Calculated properties

## Tc5SiB2 (I4/mcm)
DFT (r2SCAN) results
magnetic moment per formula unit: 0.00 μB

## Ba2PN3 (Cmce)
r2SCAN+rVV10 results
magnetic moment per formula unit: 0.00 μB

## Ba(OH)2·H2O (Pmc21)
DFT (r2SCAN) results
magnetic moment per formula unit: 0.00 μB

## Ga2CrO5 (Cc)
r2SCAN+U results
remark: the magnetic order is undecided
magnetic moment per formula unit: 2.0 μB

## Ta4FeGa (P4/mcc)
DFT (r2SCAN) results
magnetic moment per formula unit: 0.00 μB

## PdFe (P-6m2)
DFT (PBEsol) results
remark: another spin order may be lower
magnetic moment per formula unit: 3.18 μB

## CoPt2Ni (Cmmm)
DFT (PBEsol) results
magnetic moment per formula unit: 3.42 μB

## CoZnPF (Cmc2_1)
r2SCAN+rVV10 results
remark: the magnetic order is undecided
magnetic moment per formula unit: 0.15 μB

## Cu3SiS4 (I-42m)
DFT (r2SCAN) results
magnetic moment per formula unit: 0.00 μB

## RbClF2 (P4/mmm)
r2SCAN+rVV10 results
magnetic moment per formula unit: 0.00 μB

## PtRhTe2I2 (C2/m)
r2SCAN+rVV10 results
magnetic moment per formula unit: 0.00 μB

## Lu7HfW11SbO48 (P1)
DFT (r2SCAN) results
magnetic moment per formula unit: 0.00 μB